DFT results

Q: What does r2SCAN give for PdZrF$_6$ (space group P-31c)?
A: The zirconium electric field gradient (V$_{zz}$) is -2.34 ×10²¹ V/m², the (V$_{xx}$ − V$_{yy}$)/V$_{zz}$ at the Zr site is 0.02, the magnitude of e²qQ/h at the Zr site is 9.97 MHz, the highest ν$_{NQR}$(Zr) is 2.99 MHz, the fluorine electric field gradient (V$_{zz}$) is 8.02 ×10²¹ V/m² and the (V$_{xx}$ − V$_{yy}$)/V$_{zz}$ at the F site is 0.16.

Task: estimate the r2SCAN result for Zr$_2$Fe$_2$Ga (space group P4/mbm).
Answer: zirconium electric field gradient (V$_{zz}$) 5.57 ×10²¹ V/m², (V$_{xx}$ − V$_{yy}$)/V$_{zz}$ at the Zr site 0.67, magnitude of e²qQ/h at the Zr site 23.7 MHz, highest ν$_{NQR}$(Zr) 6.63 MHz, iron electric field gradient (V$_{zz}$) 3.19 ×10²¹ V/m² and (V$_{xx}$ − V$_{yy}$)/V$_{zz}$ at the Fe site 0.19

Task: estimate the r2SCAN+U result for K2NaVOF5 (space group I4mm).
Answer: potassium electric field gradient (V$_{zz}$) 0.30 ×10²¹ V/m², (V$_{xx}$ − V$_{yy}$)/V$_{zz}$ at the K site 0.22, magnitude of e²qQ/h at the K site 0.433 MHz, highest ν$_{NQR}$(K) 0.218 MHz, sodium electric field gradient (V$_{zz}$) -0.155 ×10²¹ V/m² and (V$_{xx}$ − V$_{yy}$)/V$_{zz}$ at the Na site 0.00

Task: estimate the r2SCAN result for CaMgSnF$_6$ (space group P312).
Answer: calcium electric field gradient (V$_{zz}$) 2.96 ×10²¹ V/m², (V$_{xx}$ − V$_{yy}$)/V$_{zz}$ at the Ca site 0.00, magnitude of e²qQ/h at the Ca site 2.92 MHz, highest ν$_{NQR}$(Ca) 0.626 MHz, magnesium electric field gradient (V$_{zz}$) 0.29 ×10²¹ V/m² and (V$_{xx}$ − V$_{yy}$)/V$_{zz}$ at the Mg site 0.00

Task: estimate the r2SCAN+rVV10 result for TlMgAsO$_4$·6H$_2$O (space group Pmn2$_1$).
Answer: arsenic electric field gradient (V$_{zz}$) -1.64 ×10²¹ V/m², (V$_{xx}$ − V$_{yy}$)/V$_{zz}$ at the As site 0.92, magnitude of e²qQ/h at the As site 12.3 MHz and highest ν$_{NQR}$(As) 6.98 MHz

Q: What does r2SCAN+rVV10 give for Y$_4$SiSb$_2$ (space group I-42d)?
A: The silicon electric field gradient (V$_{zz}$) is 2.83 ×10²¹ V/m² and the (V$_{xx}$ − V$_{yy}$)/V$_{zz}$ at the Si site is 0.00.

Q: What does r2SCAN give for Ra$_2$LaPaO$_6$ (space group Fm-3m)?
A: The radium electric field gradient (V$_{zz}$) is 0.00 ×10²¹ V/m², the lanthanum electric field gradient (V$_{zz}$) is 0.00 ×10²¹ V/m², the protactinium electric field gradient (V$_{zz}$) is 0.00 ×10²¹ V/m², the oxygen electric field gradient (V$_{zz}$) is -3.16 ×10²¹ V/m², the (V$_{xx}$ − V$_{yy}$)/V$_{zz}$ at the O site is 0.00 and the magnitude of e²qQ/h at the O site is 1.96 MHz.

Task: estimate the r2SCAN result for SnGeSiO6 (space group P312).
Answer: tin electric field gradient (V$_{zz}$) -3.20 ×10²¹ V/m², (V$_{xx}$ − V$_{yy}$)/V$_{zz}$ at the Sn site 0.00, germanium electric field gradient (V$_{zz}$) 2.10 ×10²¹ V/m², (V$_{xx}$ − V$_{yy}$)/V$_{zz}$ at the Ge site 0.00, magnitude of e²qQ/h at the Ge site 9.97 MHz and highest ν$_{NQR}$(Ge) 1.66 MHz

Task: estimate the r2SCAN result for Ca$_2$Ru$_2$Ga$_2$C (space group C2/m).
Answer: carbon electric field gradient (V$_{zz}$) -3.16 ×10²¹ V/m² and (V$_{xx}$ − V$_{yy}$)/V$_{zz}$ at the C site 0.38

Task: estimate the r2SCAN result for Zr$_3$Rh$_2$AuZn$_3$ (space group P-62m).
Answer: zirconium electric field gradient (V$_{zz}$) 3.67 ×10²¹ V/m², (V$_{xx}$ − V$_{yy}$)/V$_{zz}$ at the Zr site 0.65, magnitude of e²qQ/h at the Zr site 15.6 MHz, highest ν$_{NQR}$(Zr) 4.38 MHz, rhodium electric field gradient (V$_{zz}$) 13.9 ×10²¹ V/m² and (V$_{xx}$ − V$_{yy}$)/V$_{zz}$ at the Rh site 0.00

Q: What does r2SCAN give for CaLa$_3$Mg$_4$ (space group Pmmm)?
A: The calcium electric field gradient (V$_{zz}$) is 1.06 ×10²¹ V/m², the (V$_{xx}$ − V$_{yy}$)/V$_{zz}$ at the Ca site is 0.09, the magnitude of e²qQ/h at the Ca site is 1.04 MHz and the highest ν$_{NQR}$(Ca) is 0.223 MHz.

Q: What does r2SCAN give for Ti$_3$Ni$_4$As$_4$ (space group I-42m)?
A: The nickel electric field gradient (V$_{zz}$) is -3.17 ×10²¹ V/m², the (V$_{xx}$ − V$_{yy}$)/V$_{zz}$ at the Ni site is 0.14, the magnitude of e²qQ/h at the Ni site is 12.4 MHz and the highest ν$_{NQR}$(Ni) is 6.24 MHz.

Q: What does r2SCAN give for Ba$_2$YbBiO$_6$ (space group R-3)?
A: The barium electric field gradient (V$_{zz}$) is 2.62 ×10²¹ V/m², the (V$_{xx}$ − V$_{yy}$)/V$_{zz}$ at the Ba site is 0.00, the magnitude of e²qQ/h at the Ba site is 15.0 MHz, the highest ν$_{NQR}$(Ba) is 7.48 MHz, the bismuth electric field gradient (V$_{zz}$) is 0.47 ×10²¹ V/m² and the (V$_{xx}$ − V$_{yy}$)/V$_{zz}$ at the Bi site is 0.11.

Q: What does r2SCAN give for CaPd$_2$Ag (space group P4/mmm)?
A: The calcium electric field gradient (V$_{zz}$) is -0.34 ×10²¹ V/m², the (V$_{xx}$ − V$_{yy}$)/V$_{zz}$ at the Ca site is 0.00, the magnitude of e²qQ/h at the Ca site is 0.337 MHz, the highest ν$_{NQR}$(Ca) is 0.072 MHz, the palladium electric field gradient (V$_{zz}$) is -9.25 ×10²¹ V/m² and the (V$_{xx}$ − V$_{yy}$)/V$_{zz}$ at the Pd site is 0.17.

Task: estimate the r2SCAN result for V$_2$RhPd (space group P4/mmm).
Answer: vanadium electric field gradient (V$_{zz}$) 2.56 ×10²¹ V/m², (V$_{xx}$ − V$_{yy}$)/V$_{zz}$ at the V site 0.00, magnitude of e²qQ/h at the V site 3.21 MHz, highest ν$_{NQR}$(V) 0.689 MHz, rhodium electric field gradient (V$_{zz}$) 4.36 ×10²¹ V/m² and (V$_{xx}$ − V$_{yy}$)/V$_{zz}$ at the Rh site 0.00

Task: estimate the r2SCAN result for Ti5NiZn4 (space group P4/mmm).
Answer: nickel electric field gradient (V$_{zz}$) -2.62 ×10²¹ V/m², (V$_{xx}$ − V$_{yy}$)/V$_{zz}$ at the Ni site 0.00, magnitude of e²qQ/h at the Ni site 10.3 MHz and highest ν$_{NQR}$(Ni) 5.13 MHz

Task: estimate the r2SCAN result for Ni$_{12}$AlSn$_3$ (space group P4/mmm).
Answer: aluminum electric field gradient (V$_{zz}$) -0.01 ×10²¹ V/m²

Q: What does r2SCAN+rVV10 give for Fr$_2$NaLaAt$_6$ (space group Fm-3m)?
A: The francium electric field gradient (V$_{zz}$) is 0.00 ×10²¹ V/m², the sodium electric field gradient (V$_{zz}$) is 0.00 ×10²¹ V/m², the lanthanum electric field gradient (V$_{zz}$) is 0.00 ×10²¹ V/m², the astatine electric field gradient (V$_{zz}$) is 17.6 ×10²¹ V/m² and the (V$_{xx}$ − V$_{yy}$)/V$_{zz}$ at the At site is 0.00.

Q: What does r2SCAN+rVV10 give for Na$_2$PbNp$_3$S$_8$ (space group R3m)?
A: The lead electric field gradient (V$_{zz}$) is 9.55 ×10²¹ V/m² and the (V$_{xx}$ − V$_{yy}$)/V$_{zz}$ at the Pb site is 0.03.

Q: What does r2SCAN give for Sr$_8$Ga$_2$Sn (space group C2/m)?
A: The gallium electric field gradient (V$_{zz}$) is -4.35 ×10²¹ V/m², the (V$_{xx}$ − V$_{yy}$)/V$_{zz}$ at the Ga site is 0.78, the magnitude of e²qQ/h at the Ga site is 18.0 MHz, the highest ν$_{NQR}$(Ga) is 9.86 MHz, the tin electric field gradient (V$_{zz}$) is 7.63 ×10²¹ V/m² and the (V$_{xx}$ − V$_{yy}$)/V$_{zz}$ at the Sn site is 0.03.

Task: estimate the r2SCAN result for YRuRhGa$_2$ (space group I-4m2).
Answer: rhodium electric field gradient (V$_{zz}$) 8.12 ×10²¹ V/m², (V$_{xx}$ − V$_{yy}$)/V$_{zz}$ at the Rh site 0.00, gallium electric field gradient (V$_{zz}$) 4.07 ×10²¹ V/m², (V$_{xx}$ − V$_{yy}$)/V$_{zz}$ at the Ga site 0.74, magnitude of e²qQ/h at the Ga site 16.8 MHz and highest ν$_{NQR}$(Ga) 9.16 MHz

Task: estimate the r2SCAN result for Ba$_2$YV$_3$O$_{11}$ (space group P2$_1$/c).
Answer: yttrium electric field gradient (V$_{zz}$) -7.85 ×10²¹ V/m² and (V$_{xx}$ − V$_{yy}$)/V$_{zz}$ at the Y site 0.51

Q: What does r2SCAN give for W$_3$CrB$_3$ (space group Cmcm)?
A: The chromium electric field gradient (V$_{zz}$) is 3.41 ×10²¹ V/m², the (V$_{xx}$ − V$_{yy}$)/V$_{zz}$ at the Cr site is 0.53, the magnitude of e²qQ/h at the Cr site is 12.4 MHz and the highest ν$_{NQR}$(Cr) is 6.47 MHz.

Task: estimate the r2SCAN+rVV10 result for zirconium(IV) telluride (ZrTe$_2$) (space group C2/m).
Answer: zirconium electric field gradient (V$_{zz}$) 7.85 ×10²¹ V/m², (V$_{xx}$ − V$_{yy}$)/V$_{zz}$ at the Zr site 0.60, magnitude of e²qQ/h at the Zr site 33.4 MHz and highest ν$_{NQR}$(Zr) 9.44 MHz

Task: estimate the r2SCAN result for Mg$_4$Pt$_2$InSi (space group P-6m2).
Answer: indium electric field gradient (V$_{zz}$) 30.5 ×10²¹ V/m², (V$_{xx}$ − V$_{yy}$)/V$_{zz}$ at the In site 0.00, magnitude of e²qQ/h at the In site 569 MHz, highest ν$_{NQR}$(In) 94.9 MHz, silicon electric field gradient (V$_{zz}$) 4.11 ×10²¹ V/m² and (V$_{xx}$ − V$_{yy}$)/V$_{zz}$ at the Si site 0.00

Task: estimate the r2SCAN result for ZrVGe (space group I4/mmm).
Answer: zirconium electric field gradient (V$_{zz}$) -3.28 ×10²¹ V/m², (V$_{xx}$ − V$_{yy}$)/V$_{zz}$ at the Zr site 0.00, magnitude of e²qQ/h at the Zr site 14.0 MHz, highest ν$_{NQR}$(Zr) 4.19 MHz, vanadium electric field gradient (V$_{zz}$) -1.03 ×10²¹ V/m² and (V$_{xx}$ − V$_{yy}$)/V$_{zz}$ at the V site 0.80

Q: What does r2SCAN give for La3PdPt2 (space group R-3c)?
A: The lanthanum electric field gradient (V$_{zz}$) is 14.1 ×10²¹ V/m², the (V$_{xx}$ − V$_{yy}$)/V$_{zz}$ at the La site is 0.14, the magnitude of e²qQ/h at the La site is 70.3 MHz, the highest ν$_{NQR}$(La) is 15.0 MHz, the palladium electric field gradient (V$_{zz}$) is -17.3 ×10²¹ V/m² and the (V$_{xx}$ − V$_{yy}$)/V$_{zz}$ at the Pd site is 0.00.

Task: estimate the r2SCAN+rVV10 result for C$_4$H$_{20}$FO$_4$P (space group I4$_1$/a).
Answer: carbon electric field gradient (V$_{zz}$) 1.09 ×10²¹ V/m², (V$_{xx}$ − V$_{yy}$)/V$_{zz}$ at the C site 0.15, phosphorus electric field gradient (V$_{zz}$) -0.039 ×10²¹ V/m², (V$_{xx}$ − V$_{yy}$)/V$_{zz}$ at the P site 0.00, oxygen electric field gradient (V$_{zz}$) -12.5 ×10²¹ V/m² and (V$_{xx}$ − V$_{yy}$)/V$_{zz}$ at the O site 0.84

Q: What does r2SCAN give for Pt$_6$CuGa$_2$ (space group P4$_2$/mnm)?
A: The copper electric field gradient (V$_{zz}$) is 2.24 ×10²¹ V/m², the (V$_{xx}$ − V$_{yy}$)/V$_{zz}$ at the Cu site is 0.23, the magnitude of e²qQ/h at the Cu site is 11.9 MHz, the highest ν$_{NQR}$(Cu) is 6.01 MHz, the gallium electric field gradient (V$_{zz}$) is 3.60 ×10²¹ V/m² and the (V$_{xx}$ − V$_{yy}$)/V$_{zz}$ at the Ga site is 0.41.

Q: What does r2SCAN+U give for La2NiRhO6 (space group P21/c)?
A: The lanthanum electric field gradient (V$_{zz}$) is -10.3 ×10²¹ V/m², the (V$_{xx}$ − V$_{yy}$)/V$_{zz}$ at the La site is 0.79, the magnitude of e²qQ/h at the La site is 51.2 MHz, the highest ν$_{NQR}$(La) is 10.2 MHz, the nickel electric field gradient (V$_{zz}$) is 1.36 ×10²¹ V/m² and the (V$_{xx}$ − V$_{yy}$)/V$_{zz}$ at the Ni site is 0.94.

Q: What does r2SCAN+rVV10 give for Cs2OsO2Cl4 (space group I4/mmm)?
A: The cesium electric field gradient (V$_{zz}$) is -5.48 ×10²¹ V/m², the (V$_{xx}$ − V$_{yy}$)/V$_{zz}$ at the Cs site is 0.00, the magnitude of e²qQ/h at the Cs site is 0.454 MHz, the highest ν$_{NQR}$(Cs) is 0.097 MHz, the oxygen electric field gradient (V$_{zz}$) is -8.73 ×10²¹ V/m² and the (V$_{xx}$ − V$_{yy}$)/V$_{zz}$ at the O site is 0.00.

Task: estimate the r2SCAN result for barium aluminum pentafluoride (BaAlF$_5$) (space group C2/c).
Answer: barium electric field gradient (V$_{zz}$) 5.37 ×10²¹ V/m², (V$_{xx}$ − V$_{yy}$)/V$_{zz}$ at the Ba site 0.90, magnitude of e²qQ/h at the Ba site 30.6 MHz, highest ν$_{NQR}$(Ba) 17.3 MHz, aluminum electric field gradient (V$_{zz}$) 2.67 ×10²¹ V/m² and (V$_{xx}$ − V$_{yy}$)/V$_{zz}$ at the Al site 0.04